DFT results

| crystal | symmetry | method | unit-cell volume (Z = 4) [Å³] |
|---|---|---|---|
| Ba4InAs3Te | Pbam | r2SCAN+rVV10 | 1307 |